In4PAs3 (Pmm2) by AM05 -> volume of the conventional unit cell 223.9 Å³, number of formula units Z 1
Na2Mg2AsSb (P4mm) by PBEsol -> volume of the conventional unit cell 149.4 Å³, number of atoms in the cell 6
CuAl3 (P4/nmm) by rev-vdW-DF2 -> unit cell volume (Z = 2) 119.9 Å³, volume per atom 14.99 Å³
Ni5Sn (Cmmm) by SevenNet-0 (machine-learned potential) -> unit-cell volume (Z = 2) 146.8 Å³
YScIn2N4 (P2/m) by PET-OMAD-S (machine-learned potential) -> unit-cell volume 101.0 Å³, number of formula units Z 1, volume per atom 12.63 Å³
ScAgSn (P-62m) by r²SCAN -> cell volume V 191.7 Å³, number of formula units Z 3
Be3Mn4Si3O12Se (P-43n) by r²SCAN (remark: not the ground state) -> unit cell volume (Z = 2) 578.2 Å³
YCu2Al5 (Immm) by r²SCAN -> volume of the conventional unit cell (16 atoms) 267.0 Å³
Ru2Ir2Co (Immm) by PET-OMat-S (machine-learned potential) -> unit-cell volume 135.1 Å³, number of atoms in the cell 10
Mo3S7 (C2) by r2SCAN+rVV10 -> unit cell volume 3125 Å³, number of formula units Z 16
FeCo5Zn2 (I4/mmm) by r²SCAN -> volume of the unit cell 185.5 Å³, number of atoms in the cell 16, volume per atom 11.59 Å³
KNi2CoO6 (Cmcm) by r2SCAN+U -> conventional cell volume (Z = 4) 513.2 Å³
LiCu6In3Hf2O12 (P-31m) by r²SCAN -> volume of the conventional unit cell 318.7 Å³, number of formula units Z 1
Ta3In (P4/mmm) by r²SCAN -> unit cell volume 74.84 Å³, number of formula units Z 1
HfZrIrCo (F-43m) by HSE06 (remark: not the ground state) -> cell volume (Z = 4) 275.8 Å³, volume per atom 17.24 Å³
tetradymite-type Sb2SeTe2 (R-3m) by PET-OMAD-S+D3(BJ) (machine-learned potential) -> unit cell volume (hexagonal axes) 420.1 Å³, number of atoms in the cell 15